Simulation summary

| Formula | Space group | measured | Theory | Remark | Result |
|---|---|---|---|---|---|
| RaNi2(AsO4)2 | R-3 | - | r²SCAN+U | - | distance to the convex hull 0.0 meV/atom; ρ_calc 5.92 g cm⁻³; formation enthalpy with spin-orbit coupling -1.834 eV atom⁻¹ |
| CaNpO4 | C2/m | - | r²SCAN+U | - | distance to the convex hull 23 meV/atom; ρ_calc 7.40 g cm⁻³ |
| KPbFe2Br8 | C2/m | - | r²SCAN+U+rVV10 | - | distance to the convex hull 95 meV/atom; ρ_calc 4.05 g cm⁻³; formation enthalpy with spin-orbit coupling -0.916 eV atom⁻¹ |
| CsPaBr4 | C2/m | - | r²SCAN+rVV10 | - | distance to the convex hull 21 meV/atom; cohesive energy 4.08 eV atom⁻¹; ρ_calc 5.04 g cm⁻³; formation enthalpy with spin-orbit coupling -1.795 eV atom⁻¹ |
| Ca4Te2SeS | P2/m | - | r²SCAN+rVV10 | - | distance to the convex hull 40 meV/atom; cohesive energy 4.58 eV atom⁻¹; ρ_calc 3.91 g cm⁻³; formation enthalpy with spin-orbit coupling -2.124 eV atom⁻¹ |
| Yb2Co3O8 | C2 | - | r²SCAN+U | - | distance to the convex hull 45 meV/atom; ρ_calc 7.72 g cm⁻³; formation enthalpy with spin-orbit coupling -2.052 eV atom⁻¹ |
| Ca2Bi4Ti5O18 | Aea2 | - | r²SCAN | - | distance to the convex hull 3 meV/atom; cohesive energy 5.72 eV atom⁻¹; ρ_calc 6.68 g cm⁻³; formation enthalpy with spin-orbit coupling -2.622 eV atom⁻¹ |
| CaMgP2Se6 | R3 | - | r²SCAN+rVV10 | - | distance to the convex hull 28 meV/atom; cohesive energy 3.60 eV atom⁻¹; ρ_calc 3.92 g cm⁻³ |
| C14H12ClIN2O4 | P-1 | - | r²SCAN+rVV10 | - | distance to the convex hull 316 meV/atom; cohesive energy 4.90 eV atom⁻¹; ρ_calc 1.95 g cm⁻³; formation enthalpy with spin-orbit coupling -0.207 eV atom⁻¹ |
| Ag2UV2Se6 | C2/m | - | r²SCAN | - | distance to the convex hull 6 meV/atom; cohesive energy 4.16 eV atom⁻¹; ρ_calc 6.72 g cm⁻³; formation enthalpy with spin-orbit coupling -0.920 eV atom⁻¹ |
| BiNbO4 | C2 | BiNbO4 (phase not stated): density = 7.297 g/cm³ (from XRD lattice parameters) | r²SCAN | - | distance to the convex hull 105 meV/atom; cohesive energy 5.55 eV atom⁻¹; ρ_calc 6.55 g cm⁻³; formation enthalpy with spin-orbit coupling -2.117 eV atom⁻¹ |
| HgBeTe2 | I-42d | - | r²SCAN+rVV10 | - | distance to the convex hull 13 meV/atom; cohesive energy 2.71 eV atom⁻¹; ρ_calc 6.97 g cm⁻³; formation enthalpy with spin-orbit coupling -0.302 eV atom⁻¹ |
| K3Tm2ScSe6 | C2/m | - | r²SCAN+rVV10 | 4f levels left out | distance to the convex hull 3 meV/atom; ρ_calc 4.99 g cm⁻³ |
| K3Ta3O6(BO3)2 | P-62m | density = 5.61 g/cm³ (single crystal, measured density) | r²SCAN | - | distance to the convex hull 0.0 meV/atom; cohesive energy 6.51 eV atom⁻¹; ρ_calc 5.54 g cm⁻³; formation enthalpy with spin-orbit coupling -2.866 eV atom⁻¹ |
| acetic acid (C2H4O2) | Pna21 | - | r²SCAN+rVV10 | - | distance to the convex hull 109 meV/atom; cohesive energy 4.50 eV atom⁻¹; ρ_calc 1.43 g cm⁻³ |
| ordered Ba0.5Ca2.5Ag | Immm | - | r²SCAN | - | distance to the convex hull 71 meV/atom; cohesive energy 2.38 eV atom⁻¹; ρ_calc 3.05 g cm⁻³ |
| CaNiTi2O6 | C2/c | - | r²SCAN+U | - | distance to the convex hull 63 meV/atom; ρ_calc 4.01 g cm⁻³ |
| Ca4Ru2O9 | P21/c | - | r²SCAN | - | distance to the convex hull 0.0 meV/atom; cohesive energy 5.46 eV atom⁻¹; ρ_calc 4.59 g cm⁻³ |
| RbBiSeS | R3m | - | r²SCAN+rVV10 | - | distance to the convex hull 3 meV/atom; cohesive energy 3.21 eV atom⁻¹; ρ_calc 5.62 g cm⁻³; formation enthalpy with spin-orbit coupling -0.840 eV atom⁻¹ |
| Ba6In2Ga | P42/mnm | - | r²SCAN | - | distance to the convex hull 48 meV/atom; cohesive energy 2.58 eV atom⁻¹; ρ_calc 4.67 g cm⁻³ |
| Rb2Y2Se3S | P3m1 | - | r²SCAN+rVV10 | - | distance to the convex hull 6 meV/atom; cohesive energy 4.76 eV atom⁻¹; ρ_calc 4.38 g cm⁻³ |
| C7H16N2O4S | P-1 | - | r²SCAN+rVV10 | - | distance to the convex hull 174 meV/atom; cohesive energy 4.24 eV atom⁻¹; ρ_calc 1.56 g cm⁻³ |
| SrCa3(CO3)4 | R32 | - | r²SCAN | - | distance to the convex hull 19 meV/atom; cohesive energy 6.05 eV atom⁻¹; ρ_calc 2.86 g cm⁻³ |
| CsCeP2S6 | P21/c | - | r²SCAN+rVV10 | One compound that might be among its lowest competing phases, Cs3Ce5P6S24 (structure by analogy, space group Cc, with 76 atoms in its primitive cell), went uncalculated, so the energy above the hull may be too low | distance to the convex hull 0.0 meV/atom |